- silver mercury aluminum telluride AgHg6AlTe8 (space group P-42m): r2SCAN+rVV10 magnetic moment per formula unit 0.00 μB
- Na2PdS2 (space group Cmc21): HSEsol net magnetic moment 0.00 μB/formula unit
- cobalt nickel silicide CoNiSi2 (space group Pmm2): r²SCAN net moment 0.48 μB/formula unit
- IrCs2Cl5F (space group I4mm): r2SCAN+rVV10 net moment per formula unit 1.00 μB
- intermetallic Ce7Ni3 (space group P6_3mc): r²SCAN total spin moment per formula unit 0.00 μB
- intermetallic YbNi3 (space group R-3m): r²SCAN (remark: the magnetic order is undecided) total spin moment per formula unit 1.30 μB
- nickel indium gallium oxide Ni2InGaO5 (space group P6_3/mmc): r²SCAN total magnetic moment 0.00 μB per formula unit
- K4Si2OHF11 (space group P2_12_12_1): r²SCAN magnetic moment 0.00 μB per formula unit
- rubidium lithium molybdenum chloride Rb2LiMoCl6 (space group P-6m2): r²SCAN total spin moment 0.00 μB/formula unit
- intermetallic FePtPdNi (space group I-4m2): GGA-PBEsol magnetic moment 4.28 μB/formula unit
- copper tantalum oxide CuTa2O6 (space group P2_1/c): r²SCAN total magnetic moment per formula unit 0.00 μB
- Al9PbP9Te2S36 (space group P1): r2SCAN+rVV10 total magnetic moment per formula unit 0.00 μB